Calculated properties

Mn2CaSr4O6S2 (P-4m2, tetragonal) / DFT-r2SCAN / total magnetic moment 8.00 μB/formula unit
GaIrRuV (F-43m, cubic) / PBEsol+SOC / total magnetic moment 0.96 μB/formula unit
Co4Rh7Zn2Ga6Ge (P4/mmm) / DFT-r2SCAN (remark: the magnetic order is undecided) / total magnetic moment 6.91 μB/formula unit
sodium chromium disulfide (NaCrS2) (P-3m1, trigonal) / DFT-HSE06 (remark: other calculations of this phase find no net moment) / total magnetic moment 3.0 μB/formula unit
AsS2 (C2/m, monoclinic) / rev-vdW-DF2 / total magnetic moment 0.00 μB/formula unit
SrBaRu2O6 (I-42m) / DFT (LDA) (remark: another spin order may be lower) / total magnetic moment 3.06 μB/formula unit
Ga4Mn (Im-3m, cubic) / DFT (LDA) (remark: not the ground state) / total magnetic moment 0.22 μB/formula unit
NiPtCo2Fe2 (P-3m1, trigonal) / BEEF-vdW (remark: another spin order may be lower) / total magnetic moment 9.72 μB/formula unit
MnPtTe4 (P2/m, monoclinic) / DFT (LDA) (remark: not the ground state) / total magnetic moment 2.05 μB/formula unit
lithium cobalt oxide (LiCoO2) (P-1, triclinic) / DFT-r2SCAN (remark: the magnetic order is undecided) / total magnetic moment 1.0 μB/formula unit
Hf3Pt4S14 (R-3, rhombohedral) / r2SCAN+rVV10 / total magnetic moment 0.00 μB/formula unit
rubidium metavanadate (RbVO3) (Pbcm, orthorhombic) / DFT-r2SCAN / total magnetic moment 0.00 μB/formula unit
AgFePt2O6 (C2/m) / r2SCAN+U (remark: the magnetic order is undecided) / total magnetic moment 5.0 μB/formula unit
ScPbF7 (Imma, orthorhombic) / DFT-r2SCAN / total magnetic moment 0.00 μB/formula unit
RhV3Ta4 (P4/mmm, tetragonal) / DFT-r2SCAN / total magnetic moment 0.00 μB/formula unit
ReK3N3 (P63/m, hexagonal) / DFT-r2SCAN (remark: the magnetic order is undecided) / total magnetic moment 0.00 μB/formula unit
cesium hydrogen selenide (CsSeH) (I4/m, tetragonal) / DFT-r2SCAN / total magnetic moment 0.00 μB/formula unit
AlNi2Pt (I-4m2, tetragonal) / LDA (VWN) / total magnetic moment 0.00 μB/formula unit
FeCo2Ga (Fm-3m) / rSCAN / total magnetic moment 5.16 μB/formula unit
HgThMoSe6 (P21) / r2SCAN+rVV10 / total magnetic moment 0.00 μB/formula unit
VMgF6 (Fm-3m, cubic) / TASK (remark: another spin order may be lower) / total magnetic moment 1.00 μB/formula unit
Ni3Al4O9 (C2/m) / DFT-r2SCAN / total magnetic moment 0.00 μB/formula unit
FeVO4 (Cmcm) / DFT-r2SCAN / total magnetic moment 0.00 μB/formula unit
Mo3TiC2N2 (P3m1, trigonal) / AM05 / total magnetic moment 0.14 μB/formula unit